CdPb3S4 (Pm-3m) was studied in SCAN+rVV10 (remark: doubtful: the cell and its end members may not have kept one structure), where its alloy formation enthalpy from the Fm-3m parent compounds PbS and CdS equals 53.88 meV atom⁻¹.